First-principles data

Q: What does PBEsol give for Ca6SbP5 (P31m)?
A: The formation energy is -1.05 eV/atom.

Q: What does vdW-DF3-opt2 give for chalcopyrite AgInS2?
A: The formation energy is -0.44 eV/atom.

Task: estimate the RPA@r²SCAN result for CsRbH2Te2 (Pm).
Answer: formation energy -0.66 eV/atom

Q: What does r²SCAN give for Si3TeO9 (P63/m)?
A: The formation energy is -2.33 eV/atom.

Q: What does revTPSS give for YMnCo4 (F-43m)?
A: The formation energy is -0.06 eV/atom.

Task: estimate the r²SCAN+U result for Na5CoO4 (Pbca).
Answer: formation energy -1.47 eV/atom

Q: What does r²SCAN+rVV10 give for a statistically disordered mixed crystal of Ti0.1Zr0.9S3 (P2_1/m)?
A: The formation energy is -1.41 eV/atom.

Q: What does LDA give for WPd6Ga (P4/mmm) (remark: doubtful: it includes the strain energy of another functional's geometry)?
A: The formation energy is -0.27 eV/atom.

Q: What does r²SCAN give for HoSe2 (P4/nmm)?
A: The formation energy is -1.78 eV/atom.

Q: What does r²SCAN give for Rb2Si4O9 (P6_3/m)?
A: The formation energy is -2.85 eV/atom.
When Rb2Si4O9 (phase not stated) is measured, the formation enthalpy is -1030 kcal/mol, or -2.978 eV/atom (298 K).

Task: estimate the r²SCAN result for pyrochlore Cd2Sb2O7.
Answer: formation energy -1.55 eV/atom

Task: estimate the rVV10 result for farringtonite Mg3(PO4)2.
Answer: formation energy -2.74 eV/atom
In experiments on it, the formation enthalpy is -3780.7 kJ/mol (farringtonite, 298 K).

Q: What does r²SCAN give for V2GeC (P6_3/mmc)?
A: The formation energy is -0.54 eV/atom.

Task: estimate the PBEsol result for ordered ZnSe0.125Te0.875 (P3m1).
Answer: formation energy -0.42 eV/atom

Q: What does LAK give for MgMnNi2N (P4/mmm) (remark: doubtful)?
A: The formation energy is -0.20 eV/atom.

Q: What does r²SCAN give for HfNbCGa (P6_3mc)?
A: The formation energy is -0.77 eV/atom.